monoclinic ZrHf5C4 (C2/m) was studied in r²SCAN, where its unscreened plasma energy of free electrons equals 2.67 eV, its least unscreened plasma energy over polarisations equals 1.92 eV, its lowest plasmon equals 20.29 eV, its sunlight absorbed by an opaque piece equals 50 %, its daylight through a 10 nm film equals 34 % and its width of hyperbolic range equals 0.00 eV.
Ag3AuO2 (R-3m) was studied in r²SCAN, where its electron mass (in the ab plane) equals 1.6 m_e and its electron mass (along c) equals 0.68 m_e.
Within r²SCAN, cubic NiFe4Ta (F-43m) is found to have a bulk modulus of 187 GPa.
Within optB88-vdW, cubic PdRuLa2 (110) (Fm-3m) (5.0 Å thick film) is found to have a density of states within about 0.2 eV of the Fermi level of 0.745 states/eV per atom.